Simulation summary

Mg2Zn2As2Te in R-3m; HSE06+D3; volume of the conventional unit cell (hexagonal axes, 21 atoms): 418.5 Å³; volume per atom: 19.93 Å³
In₂PAs in P3m1; GFN1-xTB (tight binding); cell volume: 109.0 Å³; number of formula units Z: 1; volume per atom: 27.24 Å³
Zr₂GaTe₄ in C2/m; r2SCAN+rVV10; unit cell volume (Z = 2): 428.7 Å³
Nb₅HfC₆ in C2/m; DFT (r2SCAN); cell volume V (Z = 2): 274.6 Å³
ZrSrSe₃ in R-3; r2SCAN+rVV10; cell volume (hexagonal axes, 30 atoms): 863.7 Å³
AuCd-type IrMo; SevenNet-0 (machine-learned potential); unit-cell volume: 60.15 Å³; number of atoms in the cell: 4
defect chalcopyrite Al₂ZnTe₄; DFT (PBEsol); volume of the conventional unit cell (14 atoms): 419.5 Å³
Au₂TeS₂ in C2/m; r2SCAN+rVV10; conventional cell volume (10 atoms): 206.6 Å³
ThBa₂Te₄ in Pbam; r2SCAN+rVV10; cell volume V (14 atoms): 575.7 Å³
RhCaGeSi in Cmcm; DFT (r2SCAN); cell volume (Z = 4): 304.6 Å³
Fe₄NbTi₅ in P4/mmm; DFT (r2SCAN); unit-cell volume: 136.6 Å³; number of atoms in the cell: 10
RuNb₂ZrSi₄ in Pm; DFT (PBEsol); unit-cell volume: 120.9 Å³; number of formula units Z: 1
Mg2ZrGeN4 in Pmn21; DFT-LDA; unit cell volume (16 atoms): 201.6 Å³
Ni₂Nb in I4/mmm; WC; unit cell volume: 76.35 Å³; number of atoms in the cell: 6; volume per atom: 12.72 Å³
CuAg₂FrS₂ in C2/m; hybrid DFT (HSE06); cell volume V: 395.7 Å³; number of atoms in the cell: 12
CsSbSe₂ in Cm; DFT (r2SCAN); unit cell volume (Z = 2): 314.6 Å³